DFT results

r2SCAN+rVV10 predicts that WOTe7Cl5 [Pcca] has a mean Bader atomic volume of tungsten of 11.2 Å³, a mean Bader atomic volume of oxygen of 13.8 Å³, a mean Bader atomic volume of tellurium of 33.9 Å³ and a mean Bader atomic volume of chlorine of 30.0 Å³.

r2SCAN gives Sc6Co5Zn intermetallic [#71] a mean Bader atomic volume of scandium of 11.1 Å³, a mean Bader atomic volume of cobalt of 21.2 Å³ and a mean Bader atomic volume of zinc of 21.9 Å³.

r2SCAN gives ScMgPdAl [F-43m] a mean Bader atomic volume of scandium of 11.8 Å³, a mean Bader atomic volume of magnesium of 6.2 Å³, a mean Bader atomic volume of palladium of 30.2 Å³ and a mean Bader atomic volume of aluminum of 19.8 Å³.

r2SCAN gives the palladium copper germanide Pd4Cu3Ge2 [#12] a mean Bader atomic volume of palladium of 15.7 Å³, a mean Bader atomic volume of copper of 11.3 Å³ and a mean Bader atomic volume of germanium of 13.3 Å³.